compound  space group  method  calculated band gap, with any spin-orbit shift, less the depth of the self-trapped hole's level [eV]
Sr10(AsO4)6(O2)  No. 174  derived from HSE06, and from the study of self-trapping (r2SCAN+rVV10, with the carrier's self-interaction removed), with any spin-orbit correction  0.98
Mg2TaN3  Cmc21  derived from HSE06, and from the study of self-trapping (r2SCAN, with the carrier's self-interaction removed), with any spin-orbit correction  3.60